Crystal, Symmetry, Theory, Result
cubic double perovskite Sr₂AlNbO₆, -, r2SCAN, "single-axis rms displacement u_rms (Sr, 298 K) 0.078 Å; single-axis rms displacement u_rms (Al, 298 K) 0.057 Å; single-axis rms displacement u_rms (Nb, 298 K) 0.052 Å; single-axis rms displacement u_rms (O, 298 K) 0.083 Å"
CaCrO4, I41/amd, r2SCAN, "single-axis rms displacement u_rms (Ca, 298 K) 0.091 Å; single-axis rms displacement u_rms (Cr, 298 K) 0.083 Å; single-axis rms displacement u_rms (O, 298 K) 0.117 Å"
hexagonal LiZnSb, #186, r2SCAN, "single-axis rms displacement u_rms (Li, 298 K) 0.194 Å; single-axis rms displacement u_rms (Zn, 298 K) 0.115 Å; single-axis rms displacement u_rms (Sb, 298 K) 0.096 Å"
SnSi₂As₄, #111, r2SCAN, "single-axis rms displacement u_rms (Sn, 298 K) 0.096 Å; single-axis rms displacement u_rms (Si, 298 K) 0.097 Å; single-axis rms displacement u_rms (As, 298 K) 0.100 Å"
ZnIrTeO6, P-31c, r2SCAN, "single-axis rms displacement u_rms (Zn, 298 K) 0.088 Å; single-axis rms displacement u_rms (Ir, 298 K) 0.057 Å; single-axis rms displacement u_rms (Te, 298 K) 0.059 Å; single-axis rms displacement u_rms (O, 298 K) 0.076 Å"
Sr₂Ag₂TeSeF₂, #99, r2SCAN, "single-axis rms displacement u_rms (Ag, 298 K) 0.148 Å; single-axis rms displacement u_rms (Sr, 298 K) 0.101 Å; single-axis rms displacement u_rms (Te, 298 K) 0.103 Å; single-axis rms displacement u_rms (Se, 298 K) 0.104 Å; single-axis rms displacement u_rms (F, 298 K) 0.108 Å"
Sr₂CdWO₆, #14, r2SCAN, "single-axis rms displacement u_rms (Sr, 298 K) 0.091 Å; single-axis rms displacement u_rms (Cd, 298 K) 0.076 Å; single-axis rms displacement u_rms (W, 298 K) 0.062 Å; single-axis rms displacement u_rms (O, 298 K) 0.096 Å"
ZnTa₂O₆, #60, r2SCAN, "single-axis rms displacement u_rms (Zn, 298 K) 0.086 Å; single-axis rms displacement u_rms (Ta, 298 K) 0.065 Å; single-axis rms displacement u_rms (O, 298 K) 0.077 Å"
Dy₂Co(SO₄)₂(TeO₃)₂, #2, r2SCAN+U, "single-axis rms displacement u_rms (Dy, 298 K) 0.081 Å; single-axis rms displacement u_rms (Co, 298 K) 0.084 Å; single-axis rms displacement u_rms (Te, 298 K) 0.084 Å; single-axis rms displacement u_rms (S, 298 K) 0.085 Å; single-axis rms displacement u_rms (O, 298 K) 0.110 Å"
MgCd₂S₃, #36, r2SCAN, "single-axis rms displacement u_rms (Mg, 298 K) 0.119 Å; single-axis rms displacement u_rms (Cd, 298 K) 0.130 Å; single-axis rms displacement u_rms (S, 298 K) 0.115 Å"
LaInO3, P21/m, r2SCAN, "single-axis rms displacement u_rms (La, 298 K) 0.076 Å; single-axis rms displacement u_rms (In, 298 K) 0.075 Å; single-axis rms displacement u_rms (O, 298 K) 0.093 Å"
Al₂AsP, #122, r2SCAN, "single-axis rms displacement u_rms (Al, 298 K) 0.087 Å; single-axis rms displacement u_rms (As, 298 K) 0.081 Å; single-axis rms displacement u_rms (P, 298 K) 0.081 Å"
ScSnTaO6, P42nm, r2SCAN, "single-axis rms displacement u_rms (Sc, 298 K) 0.067 Å; single-axis rms displacement u_rms (Sn, 298 K) 0.057 Å; single-axis rms displacement u_rms (Ta, 298 K) 0.057 Å; single-axis rms displacement u_rms (O, 298 K) 0.074 Å"
LiPrSn, P63mc, r2SCAN, "single-axis rms displacement u_rms (Li, 298 K) 0.157 Å; single-axis rms displacement u_rms (Pr, 298 K) 0.096 Å; single-axis rms displacement u_rms (Sn, 298 K) 0.093 Å"
BaMgTe2O7, Ama2, r2SCAN, "single-axis rms displacement u_rms (Ba, 298 K) 0.088 Å; single-axis rms displacement u_rms (Mg, 298 K) 0.077 Å; single-axis rms displacement u_rms (Te, 298 K) 0.068 Å; single-axis rms displacement u_rms (O, 298 K) 0.091 Å"
SrAgF₄, #12, r2SCAN, "single-axis rms displacement u_rms (Ag, 298 K) 0.110 Å; single-axis rms displacement u_rms (Sr, 298 K) 0.093 Å; single-axis rms displacement u_rms (F, 298 K) 0.124 Å"
Rb₂NaMnO₄, #11, r2SCAN+U, "single-axis rms displacement u_rms (Rb, 298 K) 0.144 Å; single-axis rms displacement u_rms (Na, 298 K) 0.121 Å; single-axis rms displacement u_rms (Mn, 298 K) 0.102 Å; single-axis rms displacement u_rms (O, 298 K) 0.144 Å"
MgGe₂O₅, #2, r2SCAN, "single-axis rms displacement u_rms (Mg, 298 K) 0.080 Å; single-axis rms displacement u_rms (Ge, 298 K) 0.057 Å; single-axis rms displacement u_rms (O, 298 K) 0.071 Å"
Be2GeSiP4, I-4, r2SCAN, "single-axis rms displacement u_rms (Be, 298 K) 0.085 Å; single-axis rms displacement u_rms (Ge, 298 K) 0.071 Å; single-axis rms displacement u_rms (Si, 298 K) 0.071 Å; single-axis rms displacement u_rms (P, 298 K) 0.072 Å"
L1₁-ordered PtCu, -, r2SCAN, "single-axis rms displacement u_rms (Pt, 298 K) 0.064 Å; single-axis rms displacement u_rms (Cu, 298 K) 0.086 Å"
Ba₂PbO₃, #2, r2SCAN, "single-axis rms displacement u_rms (Ba, 298 K) 0.109 Å; single-axis rms displacement u_rms (Pb, 298 K) 0.106 Å; single-axis rms displacement u_rms (O, 298 K) 0.131 Å"
Ruddlesden–Popper antiperovskite Li₇O₂Br₃, -, r2SCAN, "single-axis rms displacement u_rms (Li, 298 K) 0.143 Å; single-axis rms displacement u_rms (O, 298 K) 0.093 Å; single-axis rms displacement u_rms (Br, 298 K) 0.113 Å"
Ca4MgSi2N6, Fddd, r2SCAN, "single-axis rms displacement u_rms (Ca, 298 K) 0.091 Å; single-axis rms displacement u_rms (Mg, 298 K) 0.089 Å; single-axis rms displacement u_rms (Si, 298 K) 0.065 Å; single-axis rms displacement u_rms (N, 298 K) 0.083 Å"
ZnPo, #216, r2SCAN+rVV10, "single-axis rms displacement u_rms (Zn, 298 K) 0.140 Å; single-axis rms displacement u_rms (Po, 298 K) 0.117 Å"
Mo2Ga2C, P63/mmc, r2SCAN, "single-axis rms displacement u_rms (Mo, 298 K) 0.054 Å; single-axis rms displacement u_rms (Ga, 298 K) 0.093 Å; single-axis rms displacement u_rms (C, 298 K) 0.065 Å"
Ge₂V₂O₇, #15, r2SCAN+U, "single-axis rms displacement u_rms (Ge, 298 K) 0.077 Å; single-axis rms displacement u_rms (V, 298 K) 0.074 Å; single-axis rms displacement u_rms (O, 298 K) 0.105 Å"
NaCdSb, Pnma, r2SCAN+rVV10, "single-axis rms displacement u_rms (Na, 298 K) 0.168 Å; single-axis rms displacement u_rms (Cd, 298 K) 0.141 Å; single-axis rms displacement u_rms (Sb, 298 K) 0.125 Å"
ScPSe₂S₂, #2, r2SCAN+rVV10, "single-axis rms displacement u_rms (Sc, 298 K) 0.116 Å; single-axis rms displacement u_rms (P, 298 K) 0.111 Å; single-axis rms displacement u_rms (Se, 298 K) 0.125 Å; single-axis rms displacement u_rms (S, 298 K) 0.124 Å"
rutile SnO2, P42/mnm, r2SCAN, "single-axis rms displacement u_rms (Sn, 298 K) 0.054 Å; single-axis rms displacement u_rms (O, 298 K) 0.074 Å"
CoAsS, Pmn21, r2SCAN, "single-axis rms displacement u_rms (Co, 298 K) 0.055 Å; single-axis rms displacement u_rms (As, 298 K) 0.058 Å; single-axis rms displacement u_rms (S, 298 K) 0.060 Å"
Ca₃Mg₂Cu₂P₄, #164, r2SCAN, "single-axis rms displacement u_rms (Ca, 298 K) 0.090 Å; single-axis rms displacement u_rms (Mg, 298 K) 0.089 Å; single-axis rms displacement u_rms (Cu, 298 K) 0.093 Å; single-axis rms displacement u_rms (P, 298 K) 0.082 Å"
Sr₄PbO₅, #79, r2SCAN, "single-axis rms displacement u_rms (Sr, 298 K) 0.085 Å; single-axis rms displacement u_rms (Pb, 298 K) 0.111 Å; single-axis rms displacement u_rms (O, 298 K) 0.099 Å"